According to r²SCAN+rVV10, CaCl2(010) (Pnnm) with a Ca4Sb2O(001) (I4/mmm) overlayer, coincidence cell 4 has an ideal work of separation of 0.425 J/m^2, a minimum interfacial distance of 2.68 angstrom and a dipole potential step across the interface of -0.345 eV.